First-principles data

* Sr2YbS3 (P-3m1): r2SCAN+rVV10 real dielectric function ε1(633 nm) 4.3, imaginary permittivity ε″ at 633 nm 1.3
* Mo2CuRuNi2Ga2 (C222): PBEsol E_form -0.06 eV per atom
* Mg2Pd3Sb (P-3m1), +1.2% biaxial strain in the (0001) plane: PBEsol lowest optical phonon frequency at Γ (imaginary shown as negative) 65.67 1/cm
* Sr2Pt4CuAl3 (P-4m2): r2SCAN electric field gradient (EFG) Vzz at strontium nuclei 1.55 ×10²¹ V/m², quadrupole asymmetry parameter for strontium 0.82, absolute value of eQV_zz/h at the strontium nucleus 11.4 MHz, highest pure quadrupole resonance frequency of strontium 1.79 MHz, electric field gradient (EFG) Vzz at copper nuclei 0.47 ×10²¹ V/m², quadrupole asymmetry parameter for copper 0.00
* Cs4Na2BiP (P-6m2): r2SCAN+rVV10 shifted to the HSE06 gap computed blueshift of the absorption onset from the bandgap 0.40 eV, lowest photon energy with direct absorption coefficient α_dir ≥ 10 μm⁻¹ 1.72 eV, α_direct at λ = 589 nm 39 per μm, photovoltaic efficiency limit of a 0.5 μm film from direct optical transitions 19.7 %
* InGeSeS glass (atomic ratio In:Ge:Se:S = 20:14:50:16): r2SCAN+rVV10 (remark: a learned potential made the glass; its conductivities tend to be high) glass-limit thermal conductivity at 300 K from Cahill's formula 0.32 W/(m·K), Cahill-Pohl minimum thermal conductivity at high temperature 0.33 W/(m·K), longitudinal wave velocity 2.63 km s⁻¹, transverse sound velocity vt 1.45 km s⁻¹
* FeSeO (P21/c): HSE06 computed band gap 3.02 eV
* orthorhombic TiGe2(010)/orthorhombic Ag3Sn(100) interface, fit 2: r2SCAN+rVV10 interface separation energy 1.80 J m⁻², smallest cross-interface atomic separation 2.54 Å, contact potential difference (CPD) 0.0237 eV